First-principles data

| crystal | symmetry | system | functional | remark | result |
|---|---|---|---|---|---|
| trigonal ordered Cd0.2Zn0.8S | P3m1, No. 156 | - | r2SCAN | - | bulk over shear modulus 2.47; longitudinal sound speed 5.12 km/s; transverse sound speed 2.62 km/s; mean sound speed 2.94 km/s; Debye temperature 319 K; minimum lattice thermal conductivity 0.77 W/(m K) |
| monoclinic IrSnS4 | C2/m, No. 12 | - | r2SCAN+rVV10 | - | formation energy -0.43 eV per atom |
| monoclinic C17H15ClO2 | P2_1, No. 4 | - | r2SCAN+rVV10 | - | hole mass (along a) 2.5 m_e; hole mass (along b) 8.0 m_e |
| monoclinic SrSeO4 | P2_1/c, No. 14 | lithium at the strontium position (Li(Sr)) | r2SCAN with HSE06 band edges | - | unpaired electrons (charge +1) 0.00; unpaired electrons (charge 0) 1; unpaired electrons (charge -1) 0.00 |
| monoclinic Mo3BaO10 | P2_1/c, No. 14 | chlorine at the oxygen position (Cl(O)), site 4e at 0.43 0.64 0.92 | r2SCAN with HSE06 band edges | further charges may be stable | zero phonon line (hole capture at charge 0) 3.16 eV; relaxation energy (hole capture at charge 0) 0.87 eV; mean phonon energy (hole capture at charge 0) 71 meV; lower bound on the Huang Rhys factor (hole capture at charge 0) 12.2; classical barrier to nonradiative capture (hole capture at charge 0) 1.51 eV; emission peak if radiative (hole capture at charge 0) 2.29 eV |
| hexagonal AuEuAs | P6_3/mmc, No. 194 | (10-10) surface plane, top layer half a layer of Eu, then AuAs | r2SCAN | - | moment within spheres of topmost atoms (Eu) 6.86 μB |
| hexagonal CoCsCl3 | P6_3/mmc, No. 194 | - | r2SCAN+U+rVV10 shifted to the HSE06 gap | - | onset of direct absorption at 1 per μm 4.47 eV; theoretical onset above band gap 0.12 eV; onset of direct absorption at 10 per μm 5.25 eV; direct absorption at 589 nm 0.00 per μm; efficiency of an ideal solar cell 0.5 μm thick by direct absorption 0.0 % |
| tetragonal Ga3Os | P4_2/mnm, No. 136 | at 600 K | r2SCAN | - | median free path (heat carriers) 32 nm; median speed (heat carriers) 2.5 km/s; median lifetime (heat carriers) 11 ps |